Simulation summary

Calculations on monoclinic Al2O3(100) deposited on RuO2(101) with r²SCAN+rVV10 (remark: this method missed its lab check) yield an electronic contribution to the film's out-of-plane dielectric constant of 3.02.

Calculations on triclinic Pb2VO2F5 [P-1] with r2SCAN yield a Fröhlich coupling constant α for electrons of 11.9, a dimensionless Fröhlich hole–phonon coupling constant of 7.98 and an average ħω_LO of 38 meV.

Calculations on hexagonal MgAg6Ga4 [P-6m2] with r2SCAN yield a bare intraband plasma frequency ħω_p of 6.72 eV, a lowest of the three principal unscreened plasma energies of 6.48 eV, a ħω of the lowest plasmon of 11.07 eV, a plasmonic quality factor −ε1/ε2 at 633 nm of 1.1, a total solar absorptance of an opaque surface of 24 % and a luminous transmittance of a 10 nm thick film of 27 %.

With r2SCAN, we obtain for the Cu_i defect in hexagonal InZr4N3 [P63/mmc] a binding energy for single-Cu insertion of -1.50 eV, a change in cell volume induced by one extra copper atom of 8.1 Å3 and a change in total cell magnetisation on addition of one copper atom of 0.00 μ_B.

Calculations on trigonal MoSeTe [P3m1] with PBEsol+DMFT yield a largest long-lived d-shell local moment in the paramagnetic state of 0.115 μ_B, a maximum instantaneous local moment of a d shell of 1.821 μ_B and a quasiparticle mass enhancement of 1.144.

With PBEsol, we obtain for cubic Be5Fe [F-43m] (+3% [001] uniaxial strain) a net spin moment of 0.23 μB/atom.

Calculations on tetragonal Sc5IrPt4 [P4/mmm] with r2SCAN yield a L* (CIELAB colour) of 79, an a* of -2, a b* coordinate in CIELAB colour space of 42 and a chroma in the CIE L*a*b* colour space of 42.

Calculations on rhombohedral Ta3V3Pt2 [R32] with r2SCAN yield a (ρλ)_max (worst transport axis) of 19.3 ×10⁻¹⁶ Ω m² and a transport spin polarisation of -9 %.

With PBEsol, we obtain for rhombohedral Hg2IrCu3 [R-3m] an electronic density of states near the Fermi level (within about 0.4 eV) of 0.447 states/eV per atom and a maximum zone-centre vibrational frequency of the computational cell of 310.5 1/cm.

Calculations on monoclinic MgV2O2F8 [C2/m] with r²SCAN+rVV10 yield a band gap pressure coefficient of -31.3 meV/GPa, a calculated volumetric deformation potential of the energy gap of 0.69 eV, a calculated logarithmic volume derivative of the minimum direct bandgap of 0.73 eV and an inverse volume compressibility of 22.0 GPa.

Calculations on orthorhombic Ti3MoRh [Cmcm] with r2SCAN yield a (ρλ)_max (worst transport axis) of 37.9 ×10⁻¹⁶ Ω m².

Calculations on the (102) facet of tetragonal AgHg2BSe4 [I-4] (terminated by Se over AgHg2BSe2) with r²SCAN+rVV10 yield a mean surface energy γ of 0.31 J/m² and an isotropic part of the mean tensile surface stress of 0.5 N/m.

With r²SCAN+rVV10, we obtain for an AlGaAs2(112) [zincblende (110)]/InGaAs2(100) [zincblende (110)] heterostructure, coincidence cell 4 (remark: not checked against measurements) a barrier height for holes going from AlGaAs2 to InGaAs2 of -0.43 eV and a barrier height for electrons going from InGaAs2 to AlGaAs2 of 0.71 eV.

With r²SCAN+U+rVV10, we obtain for rhombohedral MoO2 [R3m] (at T = 600 K) a cubic anharmonic force as a percentage of the harmonic force at classical thermal displacements of 14, a four-phonon percentage of the total scattering rate of heat-carrying phonons of 4 and a 100 × κC/(κP + κC) of 0.00.

With r²SCAN+rVV10, we obtain for FrH [Pm-3m] a hull distance of 10 meV atom⁻¹, a density ρ of 6.35 g/cm^3 and a DFT+SOC formation energy of -0.219 eV/atom.

With r2SCAN, we obtain for monoclinic Zn2(BO3)(OH) [P21] a density ρ of 3.65 g/cm^3, a signed distance to the hull of all other phases (positive above) of 9 meV atom⁻¹ and a cohesion energy of 4.69 eV/atom.